First-principles data

Task: estimate the r2SCAN+D3(BJ) result for BaSrMg2SeS3 (Pmm2).
Answer: formation energy per atom -2.05 eV per atom

Task: estimate the r2SCAN+U result for SrMnGe2O6 (C2/c).
Answer: m_e*[001] 0.37 m₀, conduction-band effective mass along the bc-plane normal 0.41 m₀ and b-axis electron effective mass 0.42 m₀

Q: What does r2SCAN give for Ti2Ni2Cu2InGa (P-4m2)?
A: The real part of the relative permittivity at 633 nm is 6.5 and the ε_2 at 633 nm is 14.

Q: What does HSE06 give for a (10-1) slab of Lu6Ge4O17 (P2/c) (O termination above Ge and Lu, from the bulk band edges)?
A: The conduction band minimum below the vacuum level is 2.53 eV.

Q: What does optPBE-vdW give for RbSnInBr4Cl2 (C2) (remark: doubtful: the cell and its end members may not have kept one structure)?
A: The mixing energy relative to RbSnInCl6 and RbSnInBr6 in the P312 structure is -0.035 meV per atom.

Task: estimate the HSE06 result for neutral antisite In on the Ga sublattice in ordered In0.75Ga0.25As (P-4m2) (32-atom cell, from the pure elements) (remark: doubtful: it includes the strain energy of another functional's geometry).
Answer: ΔE_f 0.10 eV

Task: estimate the HSE06 result for a H interstitial defect next to Si at the Zr position in m-ZrO2 (remark: a level of Si_Zr–H_i may be missing).
Answer: pairing energy (isolated defects minus complex) for Si_Zr[0] + H_i[+1] -> (Si_Zr-H_i)[+1] 0.76 eV and pairing energy (isolated defects minus complex) for Si_Zr[0] + H_i[-1] -> (Si_Zr-H_i)[-1] 1.74 eV

Task: estimate the r2SCAN result for YSc3 (Imm2).
Answer: maximum ρλ over the transport axes 28.7 ×10⁻¹⁶ Ω m² and charge-current spin polarization P_j 12 %

Task: estimate the r2SCAN result for TiVN2 (R-3m) (1 + 1 superlattice).
Answer: electronic DOS in a window of about ±0.4 eV centered on the Fermi energy 0.568 states/eV per atom

Task: estimate the r2SCAN result for a neutral Ba vacancy in Ba5Al5Sn (P-6m2) (site 2i at 2/3 1/3 0.2, Ba-rich).
Answer: ΔE_f 1.54 eV

Task: estimate the r2SCAN + SOC result for Rb5Fe3O6 (I-42d).
Answer: MCA constant -0.52 MJ/m³, magnetocrystalline anisotropy (MCA) -0.30 meV per magnetic atom and total spin magnetisation (μ₀M_spin) 0.13 T

Q: What does r2SCAN+rVV10 give for Al0.56Hf0.29La0.15O1.34N0.2 glass (remark: a learned potential made the glass)?
A: The clamped-ion relative permittivity is 3.79 and the ε(0) is 15.4.

Task: estimate the HSEsol result for FeB2 (Pnma).
Answer: ρ 6.28 g/cm^3

Task: estimate the r2SCAN result for SiO2-SrO glass (molar ratio 81:19) (remark: a learned potential made the glass).
Answer: calculated E_g (with band tails) 4.341 eV

Task: estimate the r2SCAN+rVV10 result for La3AlSe2 (Immm).
Answer: electric field gradient V_zz at Al 2.24 ×10²¹ V/m², quadrupole asymmetry parameter for aluminum 0.56, Al quadrupolar coupling constant C_Q (absolute value) 7.94 MHz, highest Al NQR frequency 2.26 MHz, electric field gradient V_zz at Se 0.37 ×10²¹ V/m² and quadrupole asymmetry parameter for selenium 0.46

Task: estimate the r2SCAN+rVV10 shifted to the HSE06 gap result for RbTl2CuO2 (Pnnm).
Answer: n_∞ 2.38, high-frequency dielectric constant 5.65, n(589 nm) 2.57, long-wavelength birefringence 0.163, 589 nm birefringence 0.508 and energy at which direct absorption first reaches 1 per micrometre 1.34 eV

Task: estimate the r2SCAN+rVV10 result for Sr8PdN4 (R-3m).
Answer: palladium 4d occupation number per atom 9.8, band center ε_4d − E_F of occupied Pd states -2.32 eV, nitrogen 2p occupation number per atom 4.8 and band center ε_2p − E_F of occupied N states -1.41 eV

Q: What does r2SCAN+rVV10 give for Se50Sb20Ag15Ge15 glass (remark: a learned potential made the glass)?
A: The mass density is 5.64 g/cm^3.

Q: What does EAM (force field) give for Pd5Au2Cu (I4/mmm) (remark: without LO-TO splitting)?
A: The maximum zone-center phonon frequency (no LO-TO splitting) is 206 cm⁻¹.

Q: What does r2SCAN give for TiWMn2 (Fm-3m)?
A: The density of states at the Fermi level with spin-orbit coupling is 0.22 per eV per atom and the SOC-corrected cohesive energy is 4.75 eV per atom.

Task: estimate the AM05 result for Sc6WO12 (R-3) (+1% uniaxial strain along [1-100]).
Answer: calculated lowest direct bandgap 3.337 eV

Task: estimate the r2SCAN+U result for CrF3 (I4/mcm).
Answer: maximum local magnetic moment 2.39 μB, μ_0M_s 0.00 T and E(lowest non-FM order) − E(FM) -37 meV per magnetic atom
Experimentally, CrF3 (R-3c) has an ordered moment of 3 μB (for Cr, 4.2 K).

Q: What does r2SCAN give for Sr5Ga2Al3Sn (P-6m2)?
A: The maximum ρλ over the transport axes is 45.9 ×10⁻¹⁶ Ω m².

Task: estimate the r2SCAN+rVV10 result for monoclinic TaSb2(10-1) on top of monoclinic Ta2Se3(10-1).
Answer: work of separation per unit area 0.39 J m-2, shortest nearest-neighbor distance across the interface 3.24 angstrom and work function difference (TaSb2 minus Ta2Se3) 0.28 eV

Q: What does r2SCAN give for SrRh2Al3 (P6/mmm)?
A: The magnetic moment is 0.00 Bohr magnetons per atom.

Q: What does HSE06 give for Na2UO2(BO3) (Cmcm)?
A: The high-frequency dielectric constant is 2.99, the refractive index n is 1.73, the double refraction is 0.016, the reflectance in the transparent region below the gap is 0.071 and the electronic dipole polarizability is 10.9 Å³ per formula unit.

Q: What does HSE06 give for Ti on Si's site next to a vacancy of Si in 4H-SiC (P63mc) (remark: Ti_Si–v_Si(-4) may not be converged; Ti_Si–v_Si can rearrange into a lower defect)?
A: The spin magnetic moment in the -4 charge state is 0 μB.

Q: What does r2SCAN+rVV10 give for HfF4·3H2O (P21/c)?
A: The distance between the nearest oxygen and hydrogen atoms is 0.97 angstrom, the distance between the nearest hydrogen and fluorine atoms is 1.57 angstrom and the distance between the nearest hafnium and fluorine atoms is 2.03 angstrom.

Task: estimate the r2SCAN + SOC result for Hf4Fe3Pd (Pmmm).
Answer: MCA constant 1.49 MJ/m³, magnetocrystalline anisotropy (MCA) 0.41 meV per magnetic atom and total spin magnetisation (μ₀M_spin) 0.18 T

Task: estimate the r2SCAN+U result for Mn(BF4)2 (Pnma).
Answer: electric field gradient V_zz at Mn -0.82 ×10²¹ V/m², quadrupole asymmetry parameter for manganese 0.85, Mn quadrupolar coupling constant C_Q (absolute value) 6.56 MHz and highest Mn NQR frequency 1.78 MHz

Q: What does Meep, on r2SCAN+rVV10 give for NaCu4Sb2 (R-3m)?
A: The wire-grid polarizer extinction ratio at 248 nm is 24.4 dB and the TM transmittance of the wire-grid polarizer at 248 nm is 45 %.

Q: What does r2SCAN give for BaPd4Ge (C2/m)?
A: The interband part of Im ε(ω) at a photon energy of 3 eV is 11 and the interband part of Im ε(ω) at a photon energy of 5 eV is 4.8.